La4FeGe (P-1) by DFT (r2SCAN) => theoretical density 6.34 g/cm^3
LuPbH (P-6m2) by DFT (r2SCAN) => wavelength of the reflectance dip 700 nm, reflectivity at the bottom of the spectral dip 41 %
Cs₂KAlAs₂ (Ibam) by r2SCAN+rVV10 => m_h* along c 0.66 m₀, hole eff. mass (a direction) 0.91 m₀, effective mass of holes in the b direction 6.9 m₀
Lu₄Hf₃O₁₂(112) (P-1) by DFT (r2SCAN) => surface ionization energy 6.30 eV
BaSF (C2/m) by DFT (r2SCAN) => largest ω_LO among the polar modes 337 cm-1
ZrV₂SnSe₈ (P-3m1), opposite spins on successive (0001) layers by rev-vdW-DF2 => volume 22.8 Å³ per atom
Sr₂In₂Ge₃ (C2/m) by DFT (r2SCAN) => Bader partial charge averaged over Sr sites 1.39 e, Bader partial charge averaged over In sites 0.22 e, Bader partial charge averaged over Ge sites -1.07 e
tetragonal SrWO₄ by DFT (r2SCAN) => theoretical density 6.33 g/cm^3, energy above the convex hull of competing phases -118 meV atom⁻¹, cohesive energy per atom 6.39 eV per atom [experimental value: density = 6.354 g/cm³ (scheelite)]
MnAu₄Bi (P4/mmm) by DFT (r2SCAN) => ε″ (interband, 0.5 eV) 74, ε″ (interband, 0.75 eV) 50, ε″ (interband, 1 eV) 38, ε″ (interband, 1.25 eV) 38, ε″ (interband, 1.5 eV) 33, ε″ (interband, 2 eV) 18
KInSiSe₂S (C2/m) by r2SCAN+rVV10 => volume 28.0 Å³ per atom
KRuF₆ (R-3m) by DFT (r2SCAN) => E_above_hull 0.0 meV atom⁻¹, cohesive energy per atom 3.93 eV per atom, theoretical density 3.54 g/cm^3
W₂S₃Se (R3m) by GFN1-xTB (tight binding) => calculated direct band gap 1.919 eV
Cu₂GaAlSe₄ (I-4) by HSE06 + spin-orbit coupling => intrinsic Seebeck coefficient along the a axis at 900 K -681 uV/K, intrinsic Seebeck coefficient along the c axis at 900 K -639 uV/K
ZrFe4Cu (F-43m) by DFT (r2SCAN) => reflectance (λ = 450 nm) 51 %, reflectance (λ = 550 nm) 58 %, reflectance (λ = 633 nm) 60 %, reflectance (λ = 650 nm) 61 %
GaAl2Sb3 (Cc) by HSE06 + spin-orbit coupling => S (undoped, τ ∝ 1/DOS, 900 K) 453 uV/K
MgHgZn₂Se₄ (I-42m), hydrogen interstitial (Hᵢ) by r2SCAN+rVV10, against HSE06's band edges => ionization energy of the deepest defect level, measured from the nearer band edge 0.37 eV, donor ionization energy ΔE_D from the conduction band edge 0.37 eV, acceptor transition level relative to the valence band maximum 1.61 eV, ΔE_form(H_i, q = +1) at the VBM 0.47 eV
ScRu₂BP (Cmcm) by DFT (PBEsol) => Debye temperature Θ_D from the average sound velocity 425.6 K
RbLi₂InF₆ (R-3) by SevenNet-0 (machine-learned potential) => bulk modulus K 28 GPa
PtCrSbO₆ (P4₂nm) by r2SCAN+U => net magnetic moment μ 0.00 Bohr magnetons per atom
Ca₂AuZnSn₂ (P-6m2) by DFT (r2SCAN) => ε″ (interband, 0.5 eV) 5.0, ε″ (interband, 0.75 eV) 8.0, ε″ (interband, 1 eV) 38, ε″ (interband, 1.25 eV) 29, ε″ (interband, 1.5 eV) 19, ε″ (interband, 2 eV) 17
PdPt₂Zn₈ (Immm) by DFT (r2SCAN) => bulk modulus K 131 GPa
Ti₃SeCl₇ (P3), temperature: 300 K by r2SCAN+U+rVV10 => lattice thermal conductivity κ_L of an individual 100 nm crystallite along the a axis 3.0 W m⁻¹ K⁻¹, lattice thermal conductivity along the b axis within a single 100 nm grain 3.0 W m⁻¹ K⁻¹, lattice thermal conductivity along the c axis within a single 100 nm grain 0.71 W m⁻¹ K⁻¹
Zr₃O₃N₂ (Cm), positive charge carriers (holes) by HSE06 + spin-orbit coupling => thermoelectric power at 900 K and a carrier density of 1e+18 cm⁻³ 760 uV/K, thermoelectric power at 900 K and a carrier density of 1e+19 cm⁻³ 562 uV/K, thermoelectric power at 900 K and a carrier density of 1e+20 cm⁻³ 363 uV/K, thermoelectric power at 900 K and a carrier density of 1e+21 cm⁻³ 162 uV/K
RhGeTe₃ (R-3), temperature: 300 K by r2SCAN+rVV10 => frequency at 50% cumulative lattice thermal conductivity 32 cm-1, frequency at 90% cumulative lattice thermal conductivity 68 cm-1
Sc₂TeSe (R-3m) by SCAN => density of electronic states g(E) within roughly 0.2 eV on either side of the Fermi level 0.538 states/eV per atom, Fermi velocity averaged over the Fermi surface 3.267 10⁵ m/s, structural energy difference relative to the P63/mmc form 59.45 meV atom⁻¹
InGaCr2O6 (R3) by r2SCAN+U => Curie point T_c 35 K, mean-field transition temperature T_MF 52 K, Curie-Weiss temperature θ_CW 52 K, spin-wave bandwidth 20 meV, spin wave stiffness parameter D_sw 18 meV Å², micromagnetic exchange constant 0.41 pJ/m
Mo₃N (P6₃22), keeping the Ti₃N lattice by DFT (PBEsol) (remark: without LO-TO splitting) => highest phonon wavenumber at q = 0 (without LO–TO splitting) 575 cm-1
Li4Mn3Fe(BO3)4 (P1) by r2SCAN+U => electron density-of-states effective mass 0.69 m₀, conduction band effective density of states N_c at 300 K 1.4e+19 cm⁻³, energy separation to the next conduction band of the same spin 0.19 eV, hole DOS effective mass 19 m₀, VB effective density of states at 300 K 2.1e+21 cm⁻³, energy separation to the next valence band of the same spin 0.30 eV
Ni5(SeO3)4Br2 (P-1), at 300 K by r2SCAN+U => phonon thermal conductivity along the a axis 3.0 W m⁻¹ K⁻¹, lattice thermal conductivity κ_l in the b direction 2.5 W m⁻¹ K⁻¹, lattice thermal conductivity along [001] 1.6 W m⁻¹ K⁻¹
Zn₄B₆O₁₃ (I-43m), vacant oxygen site (VO), Wyckoff site 24g, x = 0.14, y = 0.14, z = 0.42 by r2SCAN with HSE06 band edges (remark: further charges may be stable) => charge-state transition level (2+/0) referenced to the VBM 3.63 eV, charge-state transition level (2+/0) under the CBM 1.84 eV
Ti₂IrPtCu₂In₂ (P-4m2) by DFT (r2SCAN) => L* 75, CIELAB red-green coordinate a* 3, color parameter b* 8, metric chroma C*_ab 8
CaZnNiF₆ (P4₂nm), temperature: 300 K by r2SCAN+U => lattice thermal conductivity κ_L of an individual 100 nm crystallite along the a axis 3.2 W m⁻¹ K⁻¹, lattice thermal conductivity along the b axis within a single 100 nm grain 3.2 W m⁻¹ K⁻¹, lattice thermal conductivity along the c axis within a single 100 nm grain 3.9 W m⁻¹ K⁻¹